Calculated properties

(001) thorium nitride iodide surface (P4/nmm) | r2SCAN+D4 | surface energy 0.1 J/m2
(010) beta-ZrNiH surface (Cmcm), non-spin-polarized | r2SCAN+rVV10 | surface energy 1.9 J/m2
(100) ordered Ta$_{0.5}$Nb$_{0.5}$As$_{0.5}$P$_{0.5}$ surface (Imm2), d$_{slab}$ = 8.4 Å | DFT-r2SCAN | surface energy 2.6 J/m2
(110) MoGeSi surface (I4mm), d$_{slab}$ = 11.5 Å | DFT-PBEsol | surface energy 2.2 J/m2
LiPaRh2 (Fm-3m), (111) surface | DFT-r2SCAN | surface energy 1.1 J/m2
(312) Nb$_6$GeSb surface (Pm$\bar{3}$) | DFT-r2SCAN | surface energy 2.1 J/m2